Calculated properties

crystal & symmetry & case & functional & intrinsic (phonon-limited) resistivity ρ_e-ph at T = 300 K (r²SCAN plus SOC correction, if any) [μΩ·cm] & r2SCAN electron-phonon resistivity at 300 K in the lowest-resistivity direction, including any SOC correction [μΩ·cm] & maximum-to-minimum directional resistivity ratio from r2SCAN with any spin-orbit coupling correction & conduction-electron mean free path at 300 K calculated with r2SCAN plus any correction for spin-orbit interaction [nm] & r2SCAN Drude scattering time τ of electrons at 300 K, including any SOC correction [fs] & r2SCAN resistivity of a square wire of width 8 nm at 300 K, including any spin-orbit correction [μΩ·cm] \\
\hline
Ta3Os & P4/mmm, #123 & spin-orbit: if heavy & the Boltzmann equation for a metal (on r2SCAN's electron-phonon coupling, with PBEsol's spin-orbit correction) & 8.00 & 6.89 & 1.72 & 18.2 & 21.3 & 24.8 \\